Simulation summary

Compound; Symmetry; Functional; Conventional cell volume (6 atoms) [Å³]; Volume per atom [Å³]
CaCdGe; P4/nmm, #129; DFT (PBEsol); 138.0; 23.01